When rhombohedral Sc8As4S3 (R-3m) (spin-orbit: if heavy) is calculated with phonons alone in r2SCAN, at 300 K, the phonon-limited electrical resistivity at room temperature (r2SCAN, including any spin-orbit correction) is 44.18 μΩ-cm and the r2SCAN electron mean free path at room temperature, including any spin-orbit correction is 6.1 nm. We ran the Boltzmann equation for a metal (on r2SCAN's electron-phonon coupling, with PBEsol's spin-orbit correction) on indium monotelluride-II (spin-orbit: if heavy) and found that its phonon-limited electrical resistivity at room temperature (r2SCAN, including any spin-orbit correction) is 24.54 μΩ-cm, its electrical resistivity due to phonon scattering at room temperature in the direction of highest conductivity (r²SCAN plus any spin-orbit coupling correction) is 24.54 μΩ-cm, its maximum-to-minimum directional resistivity ratio from r2SCAN with any spin-orbit coupling correction is 1.00, its r2SCAN electron mean free path at room temperature, including any spin-orbit correction is 5.2 nm, its Drude relaxation time at room temperature (r2SCAN, with any spin-orbit correction) is 4.6 fs and its ρ(300 K) for 8 nm × 8 nm wire (r2SCAN, SOC-corrected where applicable) is 34.8 μΩ-cm.